crystal & symmetry & theory & result \\
\hline
Ca$_{9}$Ge$_{3}$O$_{2}$ & P-3m1, no. 164 & r2SCAN meta-GGA & unit cell volume 322.3 Å³; number of formula units Z 1 \\
Mg$_{6}$AuGa & I4/mmm, no. 139 & r2SCAN meta-GGA & volume of the unit cell 319.9 Å³; number of atoms in the cell 16 \\
CuIn2PSe2 & I-4m2 & HSE06 hybrid DFT & unit-cell volume (Z = 2) 301.9 Å³; volume per atom 25.16 Å³ \\
Ta$_{3}$W & Immm, no. 71 & EAM (force field) & unit-cell volume 139.1 Å³; number of formula units Z 2 \\
sodium ferrate(V) & I-42m, no. 121 & r²SCAN+U & unit-cell volume (16 atoms) 234.2 Å³ \\
zinc metatitanate & R32, no. 155 & r2SCAN meta-GGA & cell volume (hexagonal axes, Z = 6) 312.5 Å³; volume per atom 10.42 Å³ \\
SrLaCu & Cmcm, no. 63 & HSE06 hybrid DFT & volume of the conventional unit cell 429.9 Å³; number of formula units Z 4 \\
Na$_{6}$GaAs$_{3}$ & P-1, no. 2 & r²SCAN+rVV10 & conventional cell volume 960.8 Å³; number of formula units Z 4 \\
boron trioxide & P3$_{2}$, no. 145 & r²SCANh & conventional cell volume 216.6 Å³; number of atoms in the cell 30 \\
BeCu$_{2}$SiTe$_{4}$ & I-42m, no. 121 & SCAN0 & unit cell volume (16 atoms) 393.9 Å³ \\
cubic fluorite tin dioxide & - & DFT (PBE) & cell volume 136.5 Å³; number of formula units Z 4; volume per atom 11.37 Å³ \\
SrLi$_{6}$Zn$_{4}$ & P-6m2, no. 187 & HSE06 hybrid DFT & conventional cell volume (11 atoms) 220.6 Å³; volume per atom 20.06 Å³ \\
Sr$_{3}$Ga$_{2}$As$_{4}$ & C2/c, no. 15 & HSEsol & unit cell volume 946.8 Å³; number of formula units Z 4 \\
CsCdBSe$_{3}$ & Aem2, no. 39 & r2SCAN meta-GGA & volume of the unit cell 765.8 Å³; number of formula units Z 4; volume per atom 31.91 Å³ \\
Ga$_{3}$Al$_{2}$N$_{2}$P$_{3}$ & I-4m2, no. 119 & r2SCAN meta-GGA & unit cell volume 321.0 Å³; number of atoms in the cell 20; volume per atom 16.05 Å³ \\
antifluorite magnesium plumbide & - & TPSS & unit cell volume 325.6 Å³; number of atoms in the cell 12 \\
C7H8N2OS & P21/c & r²SCAN+rVV10 & volume of the unit cell (Z = 4) 744.0 Å³ \\
Ba$_{2}$CmTaO$_{6}$ & R-3, no. 148 & r2SCAN meta-GGA & unit cell volume (hexagonal axes, 30 atoms) 471.0 Å³ \\
C2H6Cl5TaS & Cmc21 & r²SCAN+rVV10 & volume of the conventional unit cell 1010 Å³; number of atoms in the cell 60 \\
PdPbSe & Pca21 & DFT (PBEsol) & volume of the conventional unit cell 260.7 Å³; number of formula units Z 4 \\
stannite copper cadmium tin sulfide & - & PET-OMat-S (machine-learned potential) & unit cell volume (16 atoms) 347.4 Å³ \\
Cu$_{5}$V$_{2}$O$_{10}$ & P-1, no. 2 & r²SCAN+U & volume of the conventional unit cell (17 atoms) 197.2 Å³ \\
BeO & I4/m & DFT (PBEsol) & unit cell volume 127.3 Å³; number of formula units Z 8 \\
CaIn$_{4}$Bi$_{2}$ & C2/m, no. 12 & DFT (PBEsol) & cell volume V 382.3 Å³; number of atoms in the cell 14; volume per atom 27.30 Å³ \\
YGaN2 & P-4m2 & DFT (PBEsol) & unit cell volume (Z = 1) 57.79 Å³ \\
HfGe$_{2}$TiO$_{8}$ & I-4, no. 82 & r²SCAN+D3(BJ)-ATM & volume of the conventional unit cell 236.2 Å³; number of atoms in the cell 24; volume per atom 9.840 Å³ \\
β-NaFeO2-type magnesium silicon nitride & - & r2SCAN meta-GGA & volume of the conventional unit cell 169.6 Å³; number of formula units Z 4 \\
TiGeO$_{4}$ & F-43m, no. 216 & r2SCAN meta-GGA & volume of the conventional unit cell (Z = 4) 543.8 Å³ \\
BaCuF & R-3m, no. 166 & r2SCAN meta-GGA & cell volume V (hexagonal axes) 405.7 Å³; number of formula units Z 6 \\
Sn$_{4}$AsI$_{2}$Br$_{3}$ & C2/m, no. 12 & DFT-LDA & unit cell volume (20 atoms) 645.8 Å³ \\
In3GaTeSe2S & P1 & rev-vdW-DF2 & volume of the conventional unit cell (16 atoms) 472.6 Å³; volume per atom 29.54 Å³ \\
WC-type TaC & P-6m2 & TPSS & unit cell volume (Z = 1) 23.15 Å³ \\